First-principles data

| formula | space group | theory | remark | result |
|---|---|---|---|---|
| LiMgBi | Cmmm | DFT-r2SCAN | - | unit cell volume 362.8 Å³; number of formula units Z 4 |
| Ba12Pt2Bi5 | C2/m | r2SCAN+rVV10 | - | unit cell volume (Z = 2) 1851 Å³ |
| Ag2ZnAl | Cm | DFT-r2SCAN | - | unit cell volume (8 atoms) 127.3 Å³ |
| AuB3P3 | Pm | PET-MAD-S 1.6 (machine-learned potential) | - | unit cell volume 115.6 Å³; number of atoms in the cell 7 |
| U4Ge2C3 | P4/mmm | DFT-PBE | - | unit cell volume 152.0 Å³; number of formula units Z 1; volume per atom 16.89 Å³ |
| Pb4Cd2Se3Te3 | Cm | DFT-r2SCAN | - | unit cell volume (24 atoms) 716.1 Å³ |
| Hg2ZnTe3 | Immm | DFT-PBEsol | - | unit cell volume 307.7 Å³; number of formula units Z 2; volume per atom 25.64 Å³ |
| ZnSnO2 | I4mm | PBEsol+D3(BJ) | - | unit cell volume (8 atoms) 124.1 Å³ |
| Rb2PdAs2 | Cmcm | DFT-r2SCAN | - | unit cell volume (Z = 4) 619.0 Å³; volume per atom 30.95 Å³ |
| NbPd6Ga | P4/mmm | DFT-r2SCAN | - | unit cell volume (Z = 1) 119.7 Å³ |
| RuCo | P3m1 | MACE-MPA-0 (machine-learned potential) | - | unit cell volume (Z = 5) 125.9 Å³ |
| W2TiVO8 | Pmmm | DFT-r2SCAN | doubtful | unit cell volume 127.4 Å³; number of formula units Z 1 |
| BiTeI | P3m1 | PBE+D4 | - | unit cell volume 111.1 Å³; number of formula units Z 1 |
| Ti3SnS8 | P-3m1 | optB88-vdW | - | unit cell volume 246.4 Å³; number of formula units Z 1 |
| CuAu-ordered InGaP2 | P-4m2 | DFT-PBEsol | - | unit cell volume 90.52 Å³; number of atoms in the cell 4 |
| KCN5O2 | Cc | DFT-PBEsol | - | unit cell volume (Z = 4) 504.0 Å³ |